First-principles data

With r²SCAN, we obtain for hexagonal BaSrZn2Sn2 (#187) a crystallographic density D_x of 5.46 g/cm3, a formation energy ΔE_cp relative to the most competing phases of 24 meV atom⁻¹, a cohesion energy of 2.82 eV/atom and a DOS(E_F) of 0.32 per eV per atom.
With r2SCAN+U, we obtain for Yb3Fe5O12 garnet a crystallographic density D_x of 7.08 g/cm3 and a formation energy ΔE_cp relative to the most competing phases of -1 meV atom⁻¹. When it is measured, the density is 7.06 g/cm³ (garnet, X-ray density).